We ran HSE06 hybrid DFT on a random alloy of Cu$_{3}$AsS$_{1.5}$Se$_{2.5}$ (I-42m, #121) and found that its calculated band gap is 0.13 eV. When La$_{2}$STe$_{2}$ (R-3m, #166) ((0001)-plane biaxial strain: +3%, cell clamped out of plane) is calculated with PBE0-1/3, the calculated band gap is 3.09 eV. When CaCoP2O7 (P-1) is calculated with HSE06 hybrid DFT, the calculated band gap is 4.96 eV. We ran r2SCAN meta-GGA on Ge$_{3}$InY$_{4}$ (Pmm2, #25) and found that its calculated band gap is 0.00 eV. We ran HSE06 hybrid DFT on Cl$_{6}$InLiSn (P-31c, #163) and found that its calculated band gap is 3.27 eV. When Ba3ZrP3 (Cmce) is calculated with HSE06 hybrid DFT, the calculated band gap is 0.27 eV. We ran HSE06 hybrid DFT on ferroelectric LiTaO3 (R3c) and found that its calculated band gap is 5.42 eV. When LiTaO3 (R3c) is measured, the band gap is 4.7 eV. When Ce$_{2}$K$_{3}$S$_{6}$V (C2/m, #12) is calculated with HSE06 hybrid DFT, the calculated band gap is 1.50 eV. We ran HSE06 hybrid DFT on Sr2CrBr6 (P21/c) and found that its calculated band gap is 2.94 eV. When TiRu2Ge (Fm-3m) (+1.8% shear strain between [110] and [001]) is calculated with HSE06 hybrid DFT (remark: doubtful), the calculated band gap is 0.56 eV. We ran HSEsol on the ordered CdS$_{0.4}$Se$_{0.6}$(1 0 0) surface (I-4m2, #119) (d$_{slab}$ = 8.5 Å) and found that its calculated band gap is 2.25 eV. When GaNaS$_{2}$ (I-42d, #122) is calculated with HSE06 hybrid DFT, the calculated band gap is 3.84 eV. We ran HSE06 hybrid DFT on a random alloy of C$_{0.027}$Ge$_{0.973}$ (Fd-3m, #227) and found that its calculated band gap is 0.59 eV. We ran r2SCAN meta-GGA on CrO$_{6}$SrTi (P-1, #2) and found that its calculated band gap is 2.36 eV. We ran an optimally tuned hybrid with spin-orbit coupling on cubic La$_{2}$O$_{3}$ (Ia-3, #206) and found that its calculated band gap is 5.59 eV. Measurements on La2O3 (C-form, Ia-3) find an optical gap of 5.6 eV (film, onset of strong absorption, UV absorption edge). We ran r2SCAN meta-GGA on Ca4Ag3Sn (R-3m) and found that its calculated band gap is 0.00 eV. We ran HSE06 hybrid DFT on AuCo$_{4}$Cu$_{5}$Hf$_{6}$ (Amm2, #38) (under uniaxial strain of -2.4% in the [001] direction) and found that its calculated band gap is 0.00 eV. We ran r2SCAN meta-GGA on NiPbTh (P6$_{3}$mc, #186) and found that its calculated band gap is 0.32 eV. When orthorhombic In$_{2}$O$_{12}$W$_{3}$ is calculated with HLE17, the calculated band gap is 4.61 eV. When AuBi$_{4}$In$_{3}$ (I-42m, #121) is calculated with vdW-DF, the calculated band gap is 0.00 eV. When BrPoRh (C2/m, #12) is calculated with HSE06 hybrid DFT, the calculated band gap is 1.24 eV. We ran HSE06 hybrid DFT on KO$_{8}$Re$_{2}$Tl (P2$_{1}$, #4) and found that its calculated band gap is 4.58 eV. We ran HSE06 hybrid DFT on ordered In$_{0.4}$Al$_{0.6}$P$_{0.8}$Sb$_{0.2}$ (Imm2, #44) and found that its calculated band gap is 1.70 eV. When CuLa$_{2}$Ni$_{4}$Si$_{3}$ (P-4m2, #115) is calculated with HSE06 hybrid DFT, the calculated band gap is 0.00 eV.